crystal, space group, functional, heat of formation [eV atom⁻¹]
Al3 Ge2 Sr3 Zn1, "P-62m, hexagonal", r2SCAN, -0.41
Bi1 H2 Sr2, "I4/mmm, tetragonal", HSE06, -0.75
Hf1 S8 Si2 Ti1, "I-4m2, tetragonal", r2SCAN, -1.05
C1 Nb10 Si6, "P-31m, trigonal", r2SCAN, -0.75